| formula | symmetry | case | functional | remark | result |
|---|---|---|---|---|---|
| AlGeP | P3m1, trigonal | - | r²SCAN | - | direction-averaged hole mass m_h (harmonic mean) 0.183 m0 |
| TaRhPt2 | P4/mmm | - | TM | - | density of states within about 0.2 eV of the Fermi energy 0.269 states/eV per atom; average Fermi velocity 3.536 10⁵ m/s |
| TaNb2As5 (tantalum niobium arsenide) | Cmc2_1, orthorhombic | - | TASK | - | density of states within about 0.4 eV of the Fermi energy 0.432 states/eV per atom |
| amorphous 84TiO2·16ZrO2 | - | - | r2SCAN+rVV10 | a learned potential made the glass | mass density ρ_m 4.285 g/cm³; tensile modulus 126.105 GPa; cation coordination number (mean) 5.890; mean bond length ⟨d⟩ 1.983 Å; ΔE_form -3.352 eV atom⁻¹ |
| Ccce AuSn4(010) on P4/nmm NdOCl(001) | - | - | r2SCAN+rVV10 | - | minimum interfacial distance 3.01 Å; interface dipole 0.15 eV |
| intermetallic HfNiPdZn | I-4m2, tetragonal | - | r²SCAN | - | EFG V_zz (Hf) 3.81 ×10²¹ V/m²; EFG asymmetry parameter η at the Hf site 0.00; abs(C_Q) for Hf 310 MHz; highest NQR transition frequency for Hf 66.5 MHz; EFG V_zz (Ni) -4.14 ×10²¹ V/m²; EFG asymmetry parameter η at the Ni site 0.00 |
| Ba3As2P | P-62m, hexagonal | - | r2SCAN with spin–orbit coupling | The undoped crystal's own electrons and holes change the coefficient by 10 μV/K or more up to 10¹⁸ per cm³ at 600 K and up to 10²⁰ at 900 K, and the second set's often at heavier doping and lower temperature too. Those values, of which some even have their sign reversed, hang on the gap, and on giving electrons and holes the same relaxation time. r2SCAN usually makes a gap too narrow. HSE06 gives these bands a gap of 0.91 eV | Seebeck coefficient S of the undoped material at 300 K -629 uV/K; Seebeck coefficient S of the undoped material at 600 K -477 uV/K; Seebeck coefficient S of the undoped material at 900 K -363 uV/K |
| LiCoMn3O8 (lithium cobalt manganese oxide) | P2_13, cubic | - | r2SCAN+U | - | K_0 134 GPa |
| intermetallic ZrNbW14 | Cmmm, orthorhombic | - | r²SCAN | - | DOS at the Fermi level (SOC included) 0.35 per eV per atom; cohesive energy including spin-orbit coupling 7.38 eV atom⁻¹ |
| Cu2CdSnSeS3 | Cm, monoclinic | n-type carriers | r2SCAN with spin–orbit coupling | The undoped crystal's own electrons and holes change the coefficient by 10 μV/K or more up to 10¹⁸ per cm³ at 600 K and up to 10¹⁹ at 900 K, and the second set's often at heavier doping and lower temperature too. Those values hang on the gap, and on giving electrons and holes the same relaxation time. r2SCAN usually makes a gap too narrow. HSE06 gives these bands a gap of 0.97 eV | Seebeck coefficient at 300 K and a carrier concentration of 1e+18 cm⁻³ -176 uV/K; Seebeck coefficient at 300 K and a carrier concentration of 1e+19 cm⁻³ -65 uV/K; Seebeck coefficient at 300 K and a carrier concentration of 1e+20 cm⁻³ -26 uV/K |
| FeSn2V3(PO4)6 | P1, triclinic | - | r2SCAN+U | - | largest magnetic moment from the spin density integrated over an atomic sphere 3.96 μB |
| BiGaTe (bismuth gallium telluride) | Pm, monoclinic | - | r2SCAN+rVV10 and r2SCAN | - | hole Fröhlich coupling constant 0.374; binding energy of the hole polaron 7.7 meV; effective mass of the hole polaron 0.81 m0; ⟨ħω_LO⟩ 20 meV |
| barium zinc pyrophosphate | P-1, triclinic | - | r2SCAN with spin–orbit coupling | - | spin splitting ΔE_VB 0.00 meV; linear-in-k valence-band spin-splitting parameter 0.00 eV Å; spin-splitting energy ΔE (CB) 0.00 meV; CB spin-splitting coefficient α 0.00 eV Å |
| Zn2PaI8 (zinc protactinium iodide) | C2/m, monoclinic | - | r2SCAN+rVV10 | - | calculated lowest direct bandgap 1.10 eV; calculated band gap in the presence of spin-orbit coupling 0.92 eV |
| ferroelectric orthorhombic zirconium oxide | - | - | r²SCAN | - | m_e* (DOS) 9.2 m0; effective density of states for electrons at T = 300 K 7e+20 cm^-3; CB1–CB2 separation 0.00 eV; hole effective mass 2.2 m0; m*_DOS,h 2.7 m0; effective valence band density of states (300 K) 1.1e+20 cm^-3 |
| KCuCoBr5 | C2/c | - | r2SCAN+U+rVV10 | - | EFG V_zz (K) 0.94 ×10²¹ V/m²; EFG asymmetry parameter η at the K site 0.18; abs(C_Q) for K 1.37 MHz; highest NQR transition frequency for K 0.690 MHz; EFG V_zz (Cu) -11.3 ×10²¹ V/m²; EFG asymmetry parameter η at the Cu site 0.13 |